Computed values

According to r2SCAN shifted to the HSE06 gap with spin–orbit coupling, monoclinic Tl3BSe3 [#11] has a refractive index at 589 nm at 28° to the c axis of 3.40, a RI at 589 nm (along b) of 4.06 and a refractive index at 589 nm for light polarized at 35° to a of 4.19.
At the r2SCAN+U+rVV10 shifted to the HSE06 gap level, monoclinic C4H8K2N4NiO10 [#14] shows an index of refraction at 589 nm approximately perpendicular to the bc-plane of 1.57, a refractive index at 589 nm at 8° to the c axis of 1.78 and a RI at 589 nm (along b) of 1.92.
According to r2SCAN+rVV10 shifted to the HSE06 gap, rhombohedral ZrNb6Cl18 [#148] has an ordinary index no at 589 nm (E ⊥ c) of 2.04 and a c-axis refractive index at 589 nm of 2.07.
At the r2SCAN+rVV10 shifted to the HSE06 gap level, monoclinic BiInSeS2 [#11] shows a refractive index at 589 nm at 33° to the c axis of 3.32, a refractive index at 589 nm for light polarized at 27° to a of 3.73 and a RI at 589 nm (along b) of 3.80.
At the r2SCAN shifted to the HSE06 gap level, orthorhombic CaBi4Ti4O15 shows an index of refraction along a at a wavelength of 589 nm of 2.41, a RI at 589 nm (along b) of 2.45 and a c-axis refractive index at 589 nm of 2.39.
According to r2SCAN+rVV10 shifted to the HSE06 gap, monoclinic C14H15BrO [#4] has a RI at 589 nm (along b) of 1.63, a refractive index at 589 nm for light polarized at 18° to a of 1.73 and a refractive index at 589 nm at 10° to the c axis of 1.97.
According to r2SCAN shifted to the HSE06 gap, tetragonal AgV2F11 [#140] has an ordinary index no at 589 nm (E ⊥ c) of 1.96 and a c-axis refractive index at 589 nm of 2.02.
According to r2SCAN shifted to the HSE06 gap, Ca5N2S2 [C2/m] has an index of refraction at 589 nm approximately perpendicular to the bc-plane of 2.34, a RI at 589 nm (along b) of 2.40 and a refractive index at 589 nm at 6° to the c axis of 2.42.
According to r2SCAN+rVV10 shifted to the HSE06 gap, KBeSbSe3 [P21/m] has a refractive index at 589 nm for light polarized at 14° to a of 2.55, a refractive index at 589 nm at 27° to the c axis of 3.33 and a RI at 589 nm (along b) of 3.37.
According to r2SCAN+U shifted to the HSE06 gap, triclinic FePO4 [#2] has an index of refraction at 25° to the b-axis for a wavelength of 589 nm of 1.77, a refractive index at 589 nm at 39° to the c axis of 1.81 and a refractive index at 589 nm for light polarized at 35° to a of 1.81.
According to r2SCAN shifted to the HSE06 gap, hexagonal Rb3Ga2F9 [#194] has an ordinary index no at 589 nm (E ⊥ c) of 1.42 and a c-axis refractive index at 589 nm of 1.43.
According to r2SCAN shifted to the HSE06 gap, LaSc3Se6 [P21/m] has a refractive index at 589 nm for light polarized at 23° to a of 3.27, a refractive index at 589 nm at 42° to the c axis of 3.40 and a RI at 589 nm (along b) of 3.43.
At the r2SCAN shifted to the HSE06 gap level, monoclinic RbSnPO4 [#11] shows a c-axis refractive index at 589 nm of 1.68, a refractive index at 589 nm normal to the bc plane of 1.72 and a RI at 589 nm (along b) of 1.73.
At the r2SCAN+U shifted to the HSE06 gap level, orthorhombic BaMn2O3 [#71] shows an index of refraction along a at a wavelength of 589 nm of 2.10, a RI at 589 nm (along b) of 2.08 and a c-axis refractive index at 589 nm of 2.12.
According to r2SCAN+rVV10 shifted to the HSE06 gap, triclinic C8H14S4 [#2] has an index of refraction at 17° to the b-axis for a wavelength of 589 nm of 1.79, a refractive index at 589 nm for light polarized at 48° to a of 1.83 and a refractive index at 589 nm at 27° to the c axis of 1.89.
According to r2SCAN+rVV10 shifted to the HSE06 gap, triclinic C13H12F3N5 [#2] has an index of refraction at 40° to the b-axis for a wavelength of 589 nm of 1.50, a refractive index at 589 nm for light polarized at 33° to a of 1.81 and an index of refraction at 51° to the b-axis for a wavelength of 589 nm of 2.21.